Simulation summary

At the r2SCAN+rVV10 level, SnCa3Br8 [R-3m, #166] shows a mn* parallel to the (001) plane of 0.34 m_0.
According to MACE-MPA-0 (machine-learned potential), V2HfB6 [P6/mmm, #191] has a wavenumber of the lowest-lying optical phonon at the Brillouin zone centre (negative if imaginary) of 203.6 cm⁻¹.